crystal  symmetry  functional  remark  total magnetic moment per formula unit [μB]
rhombohedral HoOF  -  HSEsol  other calculations of this phase find no net moment  4.00
FeBi2F8  C2/m  r2SCAN+rVV10  other calculations of this phase find no net moment  4.00
Zn2(NH2)Cl3  C2  r2SCAN+rVV10  -  0.00
BaPb2I6  P-6m2  HSE06+D3  -  0.00